{"formula": "KLaNaNbO5", "sg": "No. 129", "case": "Ti substituting for Nb", "xc": "r2SCAN with HSE06 band edges", "remark": "further charges may be stable", "number of unpaired electrons (q = +1)": 0.00, "number of unpaired electrons (q = 0)": 1, "number of unpaired electrons (q = -1)": 0.00}
{"formula": "Li2Mg2P3O9N", "sg": "P213", "case": "C on O's site, site 12b at -0.01 0.63 0.1", "xc": "r2SCAN with HSE06 band edges", "number of unpaired electrons (q = +2)": 0.00, "number of unpaired electrons (q = +1)": 1, "number of unpaired electrons (q = 0)": 2, "number of unpaired electrons (q = -1)": 1, "number of unpaired electrons (q = -2)": 0.00}
{"formula": "In2Ti2O7", "sg": "C2/m", "case": "Cl on O's site, site 8j at 0.23 0.17 0.21", "xc": "r2SCAN with HSE06 band edges", "remark": "further charges may be stable", "number of unpaired electrons (q = +1)": 0.00, "number of unpaired electrons (q = 0)": 1}
{"formula": "half-Heusler ScNiBi", "sg": "F-43m", "case": "Bi vacancy", "xc": "r2SCAN with HSE06 band edges", "number of unpaired electrons (q = 0)": 1}
{"formula": "ilmenite lithium niobate", "case": "C substituting for O", "xc": "r2SCAN with HSE06 band edges", "number of unpaired electrons (q = +4)": 0.00, "number of unpaired electrons (q = +3)": 1, "number of unpaired electrons (q = +2)": 0.00, "number of unpaired electrons (q = -2)": 0.00}
{"formula": "sulvanite copper niobium sulfide", "case": "N substituting for S", "xc": "r2SCAN with HSE06 band edges", "number of unpaired electrons (q = 0)": 1, "number of unpaired electrons (q = -1)": 0.00}
{"formula": "Ag3Al2InSe6", "sg": "No. 82", "case": "Al vacancy defect, Wyckoff position 2d (0, 0.5, 0.75)", "xc": "r2SCAN+rVV10 with HSE06 band edges", "number of unpaired electrons (q = +3)": 0.00, "number of unpaired electrons (q = +1)": 0.00, "number of unpaired electrons (q = 0)": 1, "number of unpaired electrons (q = -1)": 2, "number of unpaired electrons (q = -2)": 1, "number of unpaired electrons (q = -3)": 0.00}
{"formula": "CaTa2O(P4O13)(P2O7)", "sg": "C2/m", "case": "Ca vacancy", "xc": "r2SCAN with HSE06 band edges", "remark": "further charges may be stable", "number of unpaired electrons (q = +4)": 0.00, "number of unpaired electrons (q = +3)": 1, "number of unpaired electrons (q = +2)": 0.00, "number of unpaired electrons (q = -1)": 1, "number of unpaired electrons (q = -2)": 0.00}
{"formula": "CuGeSe7Y3", "sg": "No. 173", "case": "Y-on-Ge antisite defect", "xc": "r2SCAN with HSE06 band edges", "remark": "further charges may be stable", "number of unpaired electrons (q = 0)": 1, "number of unpaired electrons (q = -1)": 0.00}
{"formula": "O3SnTi", "sg": "No. 11", "case": "F substituting for O, on the 2e position, fractional coordinates 0.81, 0.25, 0.33", "xc": "r2SCAN+rVV10 with HSE06 band edges", "number of unpaired electrons (q = +1)": 0.00, "number of unpaired electrons (q = 0)": 1, "number of unpaired electrons (q = -1)": 0.00}
{"formula": "AgIn2PSe2", "sg": "No. 119", "case": "Cr substituting for In", "xc": "r2SCAN+rVV10 with HSE06 band edges", "remark": "further charges may be stable", "number of unpaired electrons (q = 0)": 3}
{"formula": "smithsonite (zinc carbonate)", "case": "Cu interstitial", "xc": "r2SCAN with HSE06 band edges", "number of unpaired electrons (q = +2)": 1, "number of unpaired electrons (q = +1)": 0.00, "number of unpaired electrons (q = 0)": 1, "number of unpaired electrons (q = -1)": 0.00}
{"formula": "O1-nickel dioxide", "case": "F substituting for O", "xc": "r2SCAN+rVV10 with HSE06 band edges", "remark": "further charges may be stable", "number of unpaired electrons (q = +1)": 0.00, "number of unpaired electrons (q = 0)": 1}
{"formula": "BaP10Si7", "sg": "No. 1", "case": "Ba vacancy defect", "xc": "r2SCAN with HSE06 band edges", "number of unpaired electrons (q = +2)": 0.00, "number of unpaired electrons (q = -1)": 1, "number of unpaired electrons (q = -2)": 0.00}
{"formula": "O15Pd5Sr6", "sg": "No. 5", "case": "N substituting for O, Wyckoff position 2b at (0, 0.32, 0.5)", "xc": "r2SCAN with HSE06 band edges", "number of unpaired electrons (q = +1)": 0.00, "number of unpaired electrons (q = 0)": 1, "number of unpaired electrons (q = -1)": 0.00}
{"formula": "AgGaGeS4 (AGGS)", "sg": "No. 82", "case": "N substituting for S", "xc": "r2SCAN with HSE06 band edges", "number of unpaired electrons (q = +2)": 1, "number of unpaired electrons (q = +1)": 0.00, "number of unpaired electrons (q = 0)": 1, "number of unpaired electrons (q = -1)": 0.00}
{"formula": "C11H10Cu2I2N2S", "sg": "P-1", "case": "Si on N's site, site 2i at 0.13 0.42 0.38", "xc": "r2SCAN+rVV10 with HSE06 band edges", "number of unpaired electrons (q = 0)": 1, "number of unpaired electrons (q = -1)": 0.00}
{"formula": "LuO6Y3", "sg": "No. 5", "case": "Lu vacancy defect, Wyckoff site 2a, x = 0, y = 0.5, z = 0", "xc": "r2SCAN with HSE06 band edges", "number of unpaired electrons (q = -2)": 1, "number of unpaired electrons (q = -3)": 0.00}
{"formula": "defect zinc-blende P4Si3", "case": "C substituting for P", "xc": "r2SCAN with HSE06 band edges", "number of unpaired electrons (q = 0)": 1, "number of unpaired electrons (q = -1)": 0.00}
{"formula": "Al4CaS7", "sg": "No. 31", "case": "Ca vacancy defect", "xc": "r2SCAN with HSE06 band edges", "remark": "further charges may be stable", "number of unpaired electrons (q = +2)": 0.00, "number of unpaired electrons (q = -1)": 1, "number of unpaired electrons (q = -2)": 0.00}
{"formula": "zinc-blende GaAs", "sg": "F-43m", "case": "interstitial Zn", "xc": "r2SCAN with HSE06 band edges", "number of unpaired electrons (q = +2)": 0.00, "number of unpaired electrons (q = +1)": 1, "number of unpaired electrons (q = 0)": 0.00}
{"formula": "C13H8AgF3N2O3S2", "sg": "No. 2", "case": "F vacancy defect, crystallographic site 2i, (x, y, z) = (0.33, 0.92, 0.91)", "xc": "r2SCAN+rVV10 with HSE06 band edges", "number of unpaired electrons (q = 0)": 1, "number of unpaired electrons (q = -1)": 0.00}
{"formula": "δ′-strontium metasilicate", "sg": "No. 14", "case": "Cl substituting for O, on the 4e position, fractional coordinates 0.4, 0.63, 0.55", "xc": "r2SCAN with HSE06 band edges", "number of unpaired electrons (q = +1)": 0.00, "number of unpaired electrons (q = 0)": 1, "number of unpaired electrons (q = -1)": 0.00}
{"formula": "pyrochlore lanthanum hafnate", "sg": "No. 227", "case": "La self-interstitial", "xc": "r2SCAN with HSE06 band edges", "remark": "further charges may be stable", "number of unpaired electrons (q = +3)": 0.00, "number of unpaired electrons (q = +2)": 1, "number of unpaired electrons (q = +1)": 2}
{"formula": "stannite BeCu2S4Sn", "case": "Be vacancy defect", "xc": "r2SCAN with HSE06 band edges", "remark": "further charges may be stable", "number of unpaired electrons (q = -1)": 1, "number of unpaired electrons (q = -2)": 0.00}
{"formula": "CrK3MnO8", "sg": "No. 160", "case": "O vacancy defect, Wyckoff position 9b at (0.18, 0.82, 0.3)", "xc": "r2SCAN with HSE06 band edges", "remark": "further charges may be stable", "number of unpaired electrons (q = +2)": 0.00, "number of unpaired electrons (q = +1)": 1}
{"formula": "AcScF6", "sg": "R-3", "case": "interstitial F", "xc": "r2SCAN with HSE06 band edges", "number of unpaired electrons (q = +1)": 0.00, "number of unpaired electrons (q = 0)": 1, "number of unpaired electrons (q = -1)": 0.00}
{"formula": "Cu2O2Sr", "sg": "No. 141", "case": "O vacancy defect", "xc": "r2SCAN with HSE06 band edges", "remark": "further charges may be stable", "number of unpaired electrons (q = +2)": 0.00, "number of unpaired electrons (q = +1)": 1, "number of unpaired electrons (q = 0)": 0.00, "number of unpaired electrons (q = -2)": 0.00}
{"formula": "AlGaSb2", "sg": "No. 160", "case": "Sb vacancy defect, Wyckoff site 3a, x = 0, y = 0, z = 0.63", "xc": "r2SCAN+rVV10 with HSE06 band edges", "number of unpaired electrons (q = +1)": 0.00, "number of unpaired electrons (q = -1)": 0.00, "number of unpaired electrons (q = -2)": 1, "number of unpaired electrons (q = -3)": 0.00}
{"formula": "CdK2O2", "sg": "No. 60", "case": "F substituting for O", "xc": "r2SCAN with HSE06 band edges", "remark": "further charges may be stable", "number of unpaired electrons (q = +1)": 0.00, "number of unpaired electrons (q = 0)": 1}
{"formula": "AgInP2Se6", "sg": "No. 163", "case": "O substituting for Se", "xc": "r2SCAN+rVV10 with HSE06 band edges", "number of unpaired electrons (q = +1)": 1, "number of unpaired electrons (q = 0)": 0.00}
{"formula": "CaGa2S4 (calcium thiogallate)", "sg": "No. 70", "case": "N substituting for S, Wyckoff position 32h (0.0, 0.34, 0.5)", "xc": "r2SCAN with HSE06 band edges", "number of unpaired electrons (q = 0)": 1, "number of unpaired electrons (q = -1)": 0.00}